1. monoclinic YBi₂O₃Cl₃ (No. 12): a learned potential, harmonic, on a structure that the potential relaxed and DFT didn't upper edge divided by lower edge of the lowest-frequency gap in the phonon spectrum computed with a machine-learning force field (1 without a gap) 1.14, vibrational zero-point energy calculated with a machine learning force field 43.9 meV/atom, vibrational entropy at 298 K from a machine-learning potential 258.3 J/(mol K)
2. K2La2MnO5 (R3m): PET-OMat, harmonic (on a structure that the potential relaxed and DFT didn't) upper edge divided by lower edge of the lowest-frequency gap in the phonon spectrum computed with a machine-learning force field (1 without a gap) 1, vibrational zero-point energy calculated with a machine learning force field 40.4 meV/atom, vibrational entropy at 298 K from a machine-learning potential 288 J/(mol K), MLIP harmonic C_V(298 K) 224 J/(mol K)
3. tetragonal SrPtSb (No. 109): a learned potential, harmonic, on a structure that the potential relaxed and DFT didn't upper edge divided by lower edge of the lowest-frequency gap in the phonon spectrum computed with a machine-learning force field (1 without a gap) 1.39, vibrational zero-point energy calculated with a machine learning force field 20.5 meV/atom, vibrational entropy at 298 K from a machine-learning potential 132.0 J/(mol K)
4. orthorhombic Ce₂RuN₃H (No. 71), element: H: a learned potential, harmonic, on a structure that the potential relaxed and DFT didn't upper edge divided by lower edge of the lowest-frequency gap in the phonon spectrum computed with a machine-learning force field (1 without a gap) 1.17, vibrational zero-point energy calculated with a machine learning force field 73.0 meV/atom, vibrational entropy at 298 K from a machine-learning potential 145.6 J/(mol K), hydrogen phonon band centre from a machine-learned interatomic potential 1001 cm^-1, one-dimensional root-mean-square displacement of hydrogen at 298 K (MLIP) 0.157 Å
5. trigonal Ca₄Ge₃Si₂O₁₄ (No. 150): a learned potential, harmonic, on a structure that the potential relaxed and DFT didn't upper edge divided by lower edge of the lowest-frequency gap in the phonon spectrum computed with a machine-learning force field (1 without a gap) 1.14, vibrational zero-point energy calculated with a machine learning force field 78.8 meV/atom, vibrational entropy at 298 K from a machine-learning potential 419 J/(mol K)
6. GdGaWO6 (P21): PET-OMat, harmonic (on a structure that the potential relaxed and DFT didn't) upper edge divided by lower edge of the lowest-frequency gap in the phonon spectrum computed with a machine-learning force field (1 without a gap) 1.03, vibrational zero-point energy calculated with a machine learning force field 64.8 meV/atom, vibrational entropy at 298 K from a machine-learning potential 185.4 J/(mol K), MLIP harmonic C_V(298 K) 173.7 J/(mol K)
7. orthorhombic KBiHfS₄ (No. 25): PET-MAD, harmonic (on a structure that the potential relaxed and DFT didn't) upper edge divided by lower edge of the lowest-frequency gap in the phonon spectrum computed with a machine-learning force field (1 without a gap) 1.05, vibrational zero-point energy calculated with a machine learning force field 31.5 meV/atom, vibrational entropy at 298 K from a machine-learning potential 245.0 J/(mol K), MLIP harmonic C_V(298 K) 163.1 J/(mol K)
8. orthorhombic BaCa₂Br₆ (No. 60): a learned potential, harmonic, on a structure that the potential relaxed and DFT didn't upper edge divided by lower edge of the lowest-frequency gap in the phonon spectrum computed with a machine-learning force field (1 without a gap) 1.22, vibrational zero-point energy calculated with a machine learning force field 20.5 meV/atom, vibrational entropy at 298 K from a machine-learning potential 407.7 J/(mol K)
9. monoclinic BeSO₄ (No. 7): a learned potential, harmonic, on a structure that the potential relaxed and DFT didn't upper edge divided by lower edge of the lowest-frequency gap in the phonon spectrum computed with a machine-learning force field (1 without a gap) 1.19, vibrational zero-point energy calculated with a machine learning force field 113.7 meV/atom, vibrational entropy at 298 K from a machine-learning potential 75.6 J/(mol K); vs observed: BeSO4 (alpha, I-4): standard entropy 77.99 J/(mol K)
10. trigonal NaCa₂N (No. 164): a learned potential, harmonic, on a structure that the potential relaxed and DFT didn't upper edge divided by lower edge of the lowest-frequency gap in the phonon spectrum computed with a machine-learning force field (1 without a gap) 1, vibrational zero-point energy calculated with a machine learning force field 39.4 meV/atom, vibrational entropy at 298 K from a machine-learning potential 119.2 J/(mol K)
11. hexagonal MgBH₅ (No. 169): a learned potential, harmonic, on a structure that the potential relaxed and DFT didn't upper edge divided by lower edge of the lowest-frequency gap in the phonon spectrum computed with a machine-learning force field (1 without a gap) 1.29, vibrational zero-point energy calculated with a machine learning force field 190.7 meV/atom, vibrational entropy at 298 K from a machine-learning potential 83.3 J/(mol K)
12. monoclinic GeIr₂Se₃ (No. 4), element: Ge: a learned potential, harmonic, on a structure that the potential relaxed and DFT didn't upper edge divided by lower edge of the lowest-frequency gap in the phonon spectrum computed with a machine-learning force field (1 without a gap) 1.08, vibrational zero-point energy calculated with a machine learning force field 36.5 meV/atom, vibrational entropy at 298 K from a machine-learning potential 173.4 J/(mol K), germanium phonon band centre from a machine-learned interatomic potential 222 cm^-1, one-dimensional root-mean-square displacement of germanium at 298 K (MLIP) 0.060 Å
13. hexagonal Pt₂BiSb (No. 187): a learned potential, harmonic, on a structure that the potential relaxed and DFT didn't upper edge divided by lower edge of the lowest-frequency gap in the phonon spectrum computed with a machine-learning force field (1 without a gap) 1, vibrational zero-point energy calculated with a machine learning force field 18.4 meV/atom, vibrational entropy at 298 K from a machine-learning potential 185.2 J/(mol K)
14. cubic Na₂CuSn₁₄As₂ (No. 216), element: Na: a learned potential, harmonic, on a structure that the potential relaxed and DFT didn't upper edge divided by lower edge of the lowest-frequency gap in the phonon spectrum computed with a machine-learning force field (1 without a gap) 1.04, vibrational zero-point energy calculated with a machine learning force field 21.7 meV/atom, vibrational entropy at 298 K from a machine-learning potential 838 J/(mol K), sodium phonon band centre from a machine-learned interatomic potential 69 cm^-1, one-dimensional root-mean-square displacement of sodium at 298 K (MLIP) 0.282 Å
15. orthorhombic K₃Be₂N₅ (No. 41): a learned potential, harmonic, on a structure that the potential relaxed and DFT didn't upper edge divided by lower edge of the lowest-frequency gap in the phonon spectrum computed with a machine-learning force field (1 without a gap) 1.04, vibrational zero-point energy calculated with a machine learning force field 84.5 meV/atom, vibrational entropy at 298 K from a machine-learning potential 202 J/(mol K)
16. γ-ZrH, element: H: a learned potential, harmonic, on a structure that the potential relaxed and DFT didn't upper edge divided by lower edge of the lowest-frequency gap in the phonon spectrum computed with a machine-learning force field (1 without a gap) 4.31, vibrational zero-point energy calculated with a machine learning force field 132.1 meV/atom, vibrational entropy at 298 K from a machine-learning potential 36.0 J/(mol K), hydrogen phonon band centre from a machine-learned interatomic potential 1269 cm^-1, one-dimensional root-mean-square displacement of hydrogen at 298 K (MLIP) 0.132 Å
17. NaPaO3 (Im-3), element: Na: PET-OMat, harmonic (on a structure that the potential relaxed and DFT didn't) upper edge divided by lower edge of the lowest-frequency gap in the phonon spectrum computed with a machine-learning force field (1 without a gap) 1, vibrational zero-point energy calculated with a machine learning force field 46.4 meV/atom, vibrational entropy at 298 K from a machine-learning potential 143.0 J/(mol K), MLIP harmonic C_V(298 K) 107.5 J/(mol K), sodium phonon band centre from a machine-learned interatomic potential 126 cm^-1
18. CaMo2H6 (I4/mmm), element: H: PET-MAD, harmonic (on a structure that the potential relaxed and DFT didn't) upper edge divided by lower edge of the lowest-frequency gap in the phonon spectrum computed with a machine-learning force field (1 without a gap) 3.55, vibrational zero-point energy calculated with a machine learning force field 157.4 meV/atom, vibrational entropy at 298 K from a machine-learning potential 94.5 J/(mol K), MLIP harmonic C_V(298 K) 88.2 J/(mol K), hydrogen phonon band centre from a machine-learned interatomic potential 1175 cm^-1, one-dimensional root-mean-square displacement of hydrogen at 298 K (MLIP) 0.129 Å
19. Ag4BaTeSe2 (P4/mmm), element: Ba: PET-MAD, harmonic (on a structure that the potential relaxed and DFT didn't) upper edge divided by lower edge of the lowest-frequency gap in the phonon spectrum computed with a machine-learning force field (1 without a gap) 1, vibrational zero-point energy calculated with a machine learning force field 15.8 meV/atom, vibrational entropy at 298 K from a machine-learning potential 400.0 J/(mol K), MLIP harmonic C_V(298 K) 196.0 J/(mol K), barium phonon band centre from a machine-learned interatomic potential 68 cm^-1, one-dimensional root-mean-square displacement of barium at 298 K (MLIP) 0.129 Å
20. rhombohedral KNaSn₂O₃ (No. 155): a learned potential, harmonic, on a structure that the potential relaxed and DFT didn't upper edge divided by lower edge of the lowest-frequency gap in the phonon spectrum computed with a machine-learning force field (1 without a gap) 1.43, vibrational zero-point energy calculated with a machine learning force field 45.1 meV/atom, vibrational entropy at 298 K from a machine-learning potential 206.5 J/(mol K)
21. rhombohedral Y₁₃Rh₄Sb₉Te₄ (No. 146): a learned potential, harmonic, on a structure that the potential relaxed and DFT didn't upper edge divided by lower edge of the lowest-frequency gap in the phonon spectrum computed with a machine-learning force field (1 without a gap) 1, vibrational zero-point energy calculated with a machine learning force field 23.9 meV/atom, vibrational entropy at 298 K from a machine-learning potential 1173 J/(mol K)
22. monoclinic CsLiHf₂S₅ (No. 8): a learned potential, harmonic, on a structure that the potential relaxed and DFT didn't upper edge divided by lower edge of the lowest-frequency gap in the phonon spectrum computed with a machine-learning force field (1 without a gap) 1.08, vibrational zero-point energy calculated with a machine learning force field 37.5 meV/atom, vibrational entropy at 298 K from a machine-learning potential 293.4 J/(mol K)
23. BaSb2O4 (C2221): a learned potential, harmonic, on a structure that the potential relaxed and DFT didn't upper edge divided by lower edge of the lowest-frequency gap in the phonon spectrum computed with a machine-learning force field (1 without a gap) 1.11, vibrational zero-point energy calculated with a machine learning force field 53.2 meV/atom, vibrational entropy at 298 K from a machine-learning potential 187.6 J/(mol K)
24. cubic Ag₃SO₄ (No. 225): PET-MAD, harmonic (on a structure that the potential relaxed and DFT didn't) upper edge divided by lower edge of the lowest-frequency gap in the phonon spectrum computed with a machine-learning force field (1 without a gap) 1.98, vibrational zero-point energy calculated with a machine learning force field 65.3 meV/atom, vibrational entropy at 298 K from a machine-learning potential 221.6 J/(mol K), MLIP harmonic C_V(298 K) 152.0 J/(mol K)
25. monoclinic BiIr₂SbS₂ (No. 4): PET-MAD, harmonic (on a structure that the potential relaxed and DFT didn't) upper edge divided by lower edge of the lowest-frequency gap in the phonon spectrum computed with a machine-learning force field (1 without a gap) 1.07, vibrational zero-point energy calculated with a machine learning force field 36.0 meV/atom, vibrational entropy at 298 K from a machine-learning potential 183.6 J/(mol K), MLIP harmonic C_V(298 K) 137.4 J/(mol K)
26. trigonal SrCdSbH (No. 164), element: Sr: PET-OMAD, harmonic, on a structure that the potential relaxed and DFT didn't upper edge divided by lower edge of the lowest-frequency gap in the phonon spectrum computed with a machine-learning force field (1 without a gap) 1.07, vibrational zero-point energy calculated with a machine learning force field 50.4 meV/atom, vibrational entropy at 298 K from a machine-learning potential 147.2 J/(mol K), strontium phonon band centre from a machine-learned interatomic potential 88 cm^-1, mean force constant of Sr from a machine-learned potential 46 N/m, one-dimensional root-mean-square displacement of strontium at 0 K (MLIP) 0.0529 Å
27. rhombohedral Li₃Co₅O₈ (No. 166): a learned potential, harmonic, on a structure that the potential relaxed and DFT didn't upper edge divided by lower edge of the lowest-frequency gap in the phonon spectrum computed with a machine-learning force field (1 without a gap) 1, vibrational zero-point energy calculated with a machine learning force field 72.4 meV/atom, vibrational entropy at 298 K from a machine-learning potential 242 J/(mol K)
28. tetragonal KIr₂Te₂ (No. 139), element: Te: a learned potential, harmonic, on a structure that the potential relaxed and DFT didn't upper edge divided by lower edge of the lowest-frequency gap in the phonon spectrum computed with a machine-learning force field (1 without a gap) 1, vibrational zero-point energy calculated with a machine learning force field 23.1 meV/atom, vibrational entropy at 298 K from a machine-learning potential 201.0 J/(mol K), tellurium phonon band centre from a machine-learned interatomic potential 136 cm^-1, one-dimensional root-mean-square displacement of tellurium at 298 K (MLIP) 0.082 Å
29. orthorhombic KBSe₂ (No. 70), element: K: a learned potential, harmonic, on a structure that the potential relaxed and DFT didn't upper edge divided by lower edge of the lowest-frequency gap in the phonon spectrum computed with a machine-learning force field (1 without a gap) 2.1, vibrational zero-point energy calculated with a machine learning force field 44.1 meV/atom, vibrational entropy at 298 K from a machine-learning potential 135.6 J/(mol K), potassium phonon band centre from a machine-learned interatomic potential 91 cm^-1, one-dimensional root-mean-square displacement of potassium at 298 K (MLIP) 0.186 Å
30. cubic W₃Re (No. 223): PET-MAD, harmonic (on a structure that the potential relaxed and DFT didn't) upper edge divided by lower edge of the lowest-frequency gap in the phonon spectrum computed with a machine-learning force field (1 without a gap) 1, vibrational zero-point energy calculated with a machine learning force field 25.5 meV/atom, vibrational entropy at 298 K from a machine-learning potential 148.0 J/(mol K), MLIP harmonic C_V(298 K) 96.0 J/(mol K)
31. Ag3AsS4 (I-42m), element: Ag: PET-MAD, harmonic, on a structure that the potential relaxed and DFT didn't upper edge divided by lower edge of the lowest-frequency gap in the phonon spectrum computed with a machine-learning force field (1 without a gap) 1.19, vibrational zero-point energy calculated with a machine learning force field 30.6 meV/atom, vibrational entropy at 298 K from a machine-learning potential 320.0 J/(mol K), silver phonon band centre from a machine-learned interatomic potential 63 cm^-1, mean force constant of Ag from a machine-learned potential 41 N/m, one-dimensional root-mean-square displacement of silver at 0 K (MLIP) 0.0608 Å
32. NaAlF4 (P21/m): a learned potential, harmonic, on a structure that the potential relaxed and DFT didn't upper edge divided by lower edge of the lowest-frequency gap in the phonon spectrum computed with a machine-learning force field (1 without a gap) 1.05, vibrational zero-point energy calculated with a machine learning force field 61.4 meV/atom, vibrational entropy at 298 K from a machine-learning potential 126.6 J/(mol K)